Calculated properties

Calculations on ZrTi3C4 [Cmmm] with BLYP yield a volume of the unit cell of 181.2 Å³ and a number of formula units Z of 2. Calculations on ZrTi₂MoZn₂ [Cmmm] with HSE12s yield a volume of the unit cell of 200.8 Å³ and a number of atoms in the cell of 12. With PET-OMat-S (machine-learned potential), we obtain for ZrAgInSn [Pmmm] a volume of the unit cell (Z = 1) of 85.52 Å³ and a volume per atom of 21.38 Å³. With HSE06 hybrid DFT, we obtain for CsRbTl₂Hg₂S₄ [P2] a volume of the unit cell of 387.1 Å³ and a number of atoms in the cell of 10. With PET-OMAD-S (machine-learned potential), we obtain for Rb₂SrCr₂O₈ [R3̄m] a volume of the unit cell (hexagonal axes) of 612.8 Å³ and a number of formula units Z of 3. With DFT (PBEsol), we obtain for MoPt [P3̄m1] a volume of the unit cell (8 atoms) of 122.3 Å³. Calculations on TiTaCo₆ [Fm3̄m] with r2SCAN meta-GGA yield a volume of the unit cell (32 atoms) of 365.3 Å³. Calculations on AgCu₅ [Cmmm] with r2SCAN meta-GGA yield a volume of the unit cell (12 atoms) of 149.3 Å³ and a volume per atom of 12.44 Å³.